DFT results

We ran r²SCAN+rVV10 on cesium cadmium sulfide (Cs2Cd3S6) in C2/c, No. 15 and found that its V/N is 28.1 Å³ per atom.

We ran r²SCAN on BaCrTeO6 in C2 and found that its F_vib(50 K) is 69 meV atom⁻¹, its F_vib(100 K) is 67 meV atom⁻¹, its F_vib(200 K) is 57 meV atom⁻¹, its F_vib(298 K) is 40 meV atom⁻¹, its F_vib(600 K) is -48 meV atom⁻¹ and its F_vib(1000 K) is -219 meV atom⁻¹.